Simulation summary

With r²SCAN, we obtain for ScRhZn2 (I4/mmm) an absorption cross section per particle volume (C_abs/V) for a small sphere immersed in water, 400 to 700 nm of 8.6 μm²/μm³ and an absorption cross section per particle volume (C_abs/V) for a small sphere immersed in water, 700 to 1350 nm of 7.4 μm²/μm³.
Calculations on MgAg6Ga (P-1) with r²SCAN yield an absorption cross section per particle volume (C_abs/V) for a small sphere immersed in water, 400 to 700 nm of 19 μm²/μm³ and an absorption cross section per particle volume (C_abs/V) for a small sphere immersed in water, 700 to 1350 nm of 1.8 μm²/μm³.
Calculations on SrIrZn2 (R3m) with r²SCAN yield an absorption cross section per particle volume (C_abs/V) for a small sphere immersed in water, 400 to 700 nm of 17 μm²/μm³ and an absorption cross section per particle volume (C_abs/V) for a small sphere immersed in water, 700 to 1350 nm of 7.3 μm²/μm³.
Calculations on SrY3Zn4 (P4/mmm) with r²SCAN yield an absorption cross section per particle volume (C_abs/V) for a small sphere immersed in water, 400 to 700 nm of 18 μm²/μm³ and an absorption cross section per particle volume (C_abs/V) for a small sphere immersed in water, 700 to 1350 nm of 7.9 μm²/μm³.
Calculations on Sr2AgGa3 (Fmmm) with r²SCAN yield an absorption cross section per particle volume (C_abs/V) for a small sphere immersed in water, 400 to 700 nm of 31 μm²/μm³ and an absorption cross section per particle volume (C_abs/V) for a small sphere immersed in water, 700 to 1350 nm of 5.4 μm²/μm³.
Calculations on Zr2Ni2Rh (P4/mbm) with r²SCAN yield an absorption cross section per particle volume (C_abs/V) for a small sphere immersed in water, 400 to 700 nm of 13 μm²/μm³ and an absorption cross section per particle volume (C_abs/V) for a small sphere immersed in water, 700 to 1350 nm of 4.9 μm²/μm³.
Calculations on BaRhAl11 (C2/m) with r²SCAN yield an absorption cross section per particle volume (C_abs/V) for a small sphere immersed in water, 400 to 700 nm of 9.1 μm²/μm³ and an absorption cross section per particle volume (C_abs/V) for a small sphere immersed in water, 700 to 1350 nm of 2.5 μm²/μm³.
Calculations on Nb4VRu5 (P4/mmm) with r²SCAN yield an absorption cross section per particle volume (C_abs/V) for a small sphere immersed in water, 400 to 700 nm of 7.5 μm²/μm³ and an absorption cross section per particle volume (C_abs/V) for a small sphere immersed in water, 700 to 1350 nm of 4.2 μm²/μm³.
With r²SCAN, we obtain for ScCo2NiB (P4/mmm) an absorption cross section per particle volume (C_abs/V) for a small sphere immersed in water, 400 to 700 nm of 15 μm²/μm³ and an absorption cross section per particle volume (C_abs/V) for a small sphere immersed in water, 700 to 1350 nm of 3.9 μm²/μm³.
Calculations on Ba2Au4SnSb3 (P-4m2) with r²SCAN+rVV10 yield an absorption cross section per particle volume (C_abs/V) for a small sphere immersed in water, 400 to 700 nm of 17 μm²/μm³ and an absorption cross section per particle volume (C_abs/V) for a small sphere immersed in water, 700 to 1350 nm of 8.1 μm²/μm³.
With r²SCAN+rVV10, we obtain for CsGaSnTe3 (Cmcm) an absorption cross section per particle volume (C_abs/V) for a small sphere immersed in water, 400 to 700 nm of 6.9 μm²/μm³ and an absorption cross section per particle volume (C_abs/V) for a small sphere immersed in water, 700 to 1350 nm of 2.6 μm²/μm³.
With r²SCAN, we obtain for ScHf5N6 (C2/m) an absorption cross section per particle volume (C_abs/V) for a small sphere immersed in water, 400 to 700 nm of 72 μm²/μm³ and an absorption cross section per particle volume (C_abs/V) for a small sphere immersed in water, 700 to 1350 nm of 0.64 μm²/μm³.